Calculated properties

crystal; space group; system; theory; remark; result; experiment
Li3P7; P2_12_12_1; Si_P, 4a site at x = 0.03, y = 0.94, z = 0.57, growth conditions giving the lowest defect formation energy; r²SCAN with HSE06 band edges; further charges may be stable; "formation energy with Fermi level at valence band top (charge 0) 1.76 eV; formation energy with Fermi level at valence band top (charge -1) 2.38 eV"; -
MgB9N(10-11) surface; R-3m; outermost layer 3 B, subsurface B, from the bulk band edges; HSE06 hybrid DFT; -; surface ionization energy 5.5 eV; -
La2MgNiO6; C2/m; -; r²SCAN+U; -; "energy above hull 0.0 meV/atom; density 6.65 g/cm³"; -
Nb2W3Mo4; P-3m1; (0001) in-plane biaxial strain of -0.5%; PET-MAD-S 1.6 (machine-learned potential); -; "energy relative to the unstrained cell 0.827 meV/atom; mean in-plane stress, positive in tension -1.630 GPa"; -
PbGaNpCl6; P-31c; 237Np Mössbauer spectrum; r2SCAN meta-GGA; -; isomer shift against NpAl2 (Np) 29 mm/s; -
In2GaPuI6; R3; -; r²SCAN+rVV10; -; calculated band gap 0.8 eV; -
CsCuPuS3; Cmcm; -; r²SCAN+rVV10; -; "elastic constant (C11) 90.1 GPa; elastic constant (C12) 20.3 GPa; elastic constant (C13) 13.4 GPa; elastic constant (C22) 47.0 GPa; elastic constant (C23) 18.4 GPa; elastic constant (C33) 116 GPa"; -
TiVAs2; P-3m1; -; r2SCAN meta-GGA; -; "electrons per atom (filled shells, As 4p) 3.9; band centre from the Fermi level (filled shells, As 4p) -3.43 eV"; -
InNbO4; P2/c; -; GW (G₀W₀@HSE06); -; calculated band gap 5.4 eV; -
Rb3PmSm2S6; C2/m; -; r²SCAN+rVV10; -; distance to the next valence band 0.00 eV; -
GeTe(100) (Fm-3m) covered by TiH2(112) (I4/mmm); -; -; r²SCAN+rVV10; this method failed a lab check: work of separation; work of separation 1.32 J/m²; -
lanthanum-titanium-calcium-tungsten metallic glass (44 at.% La, 26 at.% Ti, 24 at.% Ca and 6 at.% W); -; -; r2SCAN meta-GGA; "a learned potential made the glass; the alloy has partly unmixed"; "harmonic heat capacity (500 K) 0.262 J/(g K); harmonic heat capacity (600 K) 0.263 J/(g K)"; -
PtScF6; P-1; -; r2SCAN meta-GGA; -; "energy above hull 81 meV/atom; cohesive energy 4.61 eV/atom; density 5.31 g/cm³; formation energy with spin-orbit coupling -2.752 eV/atom"; -
Ca2TeSe; R-3m; -; r²SCAN+rVV10; -; "vibrational free energy (50 K) 25 meV/atom; vibrational free energy (100 K) 21 meV/atom; vibrational free energy (200 K) -1 meV/atom; vibrational free energy (298 K) -35 meV/atom; vibrational free energy (600 K) -181 meV/atom; vibrational free energy (1000 K) -434 meV/atom"; -
Ti5BSn3; P6_3/mcm; -; SevenNet-0 (machine-learned potential); -; bulk modulus 114 GPa; -
Hf3Sn; Pm-3n; -; r2SCAN meta-GGA; -; "density 12.58 g/cm³; mean distance to the nearest neighbour 2.867 Å; lattice constant a 5.569 Å; mean distance from the Hf site to its 14 nearest neighbours 3.236 Å"; -
BaCaHgP2; Cmc21; -; r²SCAN + spin-orbit coupling; -; r2SCAN gap with the coupling 0.85 eV; -
Ti3CTe; Cmcm; -; r2SCAN meta-GGA; -; "electrons per atom (filled shells, Ti 3d) 3.0; band centre from the Fermi level (filled shells, Ti 3d) -2.22 eV; electrons per atom (filled shells, C 2p) 3.4; band centre from the Fermi level (filled shells, C 2p) -3.65 eV; electrons per atom (filled shells, Te 5s) 1.6; band centre from the Fermi level (filled shells, Te 5s) -13.33 eV"; -
MgS2O6·6H2O; P-1; -; r²SCAN+rVV10; -; "energy above hull 32 meV/atom; cohesive energy 3.92 eV/atom; density 1.75 g/cm³"; MgS2O6(H2O)6 (phase not stated): density = 1.666 g/cm³
Cs2Mg2CuAgSe4; C2/m; -; r2SCAN meta-GGA; -; formation energy -1.1 eV per atom; -
RuN2; Pnnm; Bi_Ru, 1/8 substitution; HSE06 hybrid DFT; doubtful: it includes the strain energy of another functional's geometry; substitution energy 3.3 eV; -
Fe7Co; Immm; -; r2SCAN meta-GGA; -; magnetic moment 2.5 μB per atom; -
CaMg(AsO4)F; C2/c; V_Mg; HSE06 hybrid DFT; -; "transition level above valence band (+2/+1) 1.51 eV; transition level below conduction band (+2/+1) 4.80 eV; transition level above valence band (+1/0) 1.60 eV; transition level below conduction band (+1/0) 4.71 eV; transition level above valence band (0/-2) 1.81 eV; transition level below conduction band (0/-2) 4.51 eV"; -
I-Cu2WS4; -; H_i; r²SCAN+rVV10 with HSE06 band edges; -; emission width at 300 K (hole capture at charge 0) 0.26 eV; -